Computed values

Compound; Symmetry; Functional; Result
tetragonal MoNiCu; I4mm, no. 107; AM05; "volume of the unit cell (Z = 2) 73.55 Å³; volume per atom 12.26 Å³"
orthorhombic Cs2TcMnAs2; Pccm, no. 49; r2SCAN+rVV10; unit cell volume (Z = 2) 331.0 Å³
GeBiSbSe4; I-4m2; r2SCAN; cell volume V (14 atoms) 377.9 Å³
tetragonal Nb8Re; I4/mmm, no. 139; PBEsol; "volume of the conventional unit cell 307.7 Å³; number of atoms in the cell 18"
Sn2Pb3S3Se2; R-3m; HSE06; "volume of the conventional unit cell (hexagonal axes) 805.6 Å³; number of atoms in the cell 30; volume per atom 26.85 Å³"
SrBiGaO5; C2/c; r2SCAN; conventional cell volume (32 atoms) 462.4 Å³
CdHgSTe; Cm; PBEsol; "unit-cell volume 236.3 Å³; number of formula units Z 2"
orthorhombic ordered Si0.75Ge0.25C; Amm2, no. 38; r2SCAN; "cell volume 178.8 Å³; number of atoms in the cell 16"
tetragonal Cd2ZnS2Te; I-4m2, no. 119; r2SCAN; "unit cell volume (Z = 2) 313.8 Å³; volume per atom 26.15 Å³"
triclinic Na16Si7O20(O2)2; P1, no. 1; HSE06; "conventional cell volume 628.4 Å³; number of formula units Z 1"
orthorhombic PbCdSiS4; P2_12_12_1, no. 19; r2SCAN+rVV10; "volume of the conventional unit cell 675.6 Å³; number of atoms in the cell 28; volume per atom 24.13 Å³"
monoclinic AgInSTe; Cc, no. 9; PBEsol; "cell volume (Z = 4) 448.4 Å³; volume per atom 28.02 Å³"
trigonal In3NAs2; P3m1, no. 156; r2SCAN; unit cell volume (6 atoms) 143.2 Å³
orthorhombic SrRh5P2; Immm, no. 71; HSE06; "unit cell volume 250.5 Å³; number of atoms in the cell 16"
tetragonal LaLuSc2O6; P4/mmm, no. 123; r2SCAN; "unit-cell volume 129.6 Å³; number of formula units Z 1"
HgZn4Te5; R3m; Stillinger-Weber (force field); "unit cell volume (hexagonal axes) 881.2 Å³; number of atoms in the cell 30"
triclinic Cu2AlBS4; P1, no. 1; SevenNet-0 (machine-learned potential); volume of the unit cell (Z = 2) 262.7 Å³
BiCuInSe4; R-3m; r2SCAN+rVV10; "cell volume (hexagonal axes) 3203 Å³; number of atoms in the cell 126"
monoclinic La8P2Te4SeS; C2/m, no. 12; HSE06; "unit cell volume 968.6 Å³; number of formula units Z 2"
ilmenite-type MgSnO3; -; r2SCAN; volume of the unit cell (hexagonal axes, 30 atoms) 338.7 Å³
rhombohedral NaLiNb2O6; R3, no. 146; r2SCAN; "conventional cell volume (hexagonal axes) 342.3 Å³; number of formula units Z 3; volume per atom 11.41 Å³"
NaAg3Sc4S8; C2; r2SCAN; "unit cell volume 635.8 Å³; number of atoms in the cell 32; volume per atom 19.87 Å³"
monoclinic Mn2Pd4InBi; C2/m, no. 12; r2SCAN; "unit-cell volume 272.8 Å³; number of atoms in the cell 16"
tetragonal BaFeGaAl2; P4/mmm, no. 123; r2SCAN; "conventional cell volume 105.9 Å³; number of formula units Z 1; volume per atom 21.17 Å³"